{"compound": "rhombohedral Y4As3", "space_group": "R-3m", "method": "phonons alone in r2SCAN, at 300 K", "conduction-electron mean free path at 300 K calculated with r2SCAN plus any correction for spin-orbit interaction [nm]": 10.3, "electron-phonon resistivity ρe-ph at T = 300 K [uOhm cm]": 49.29}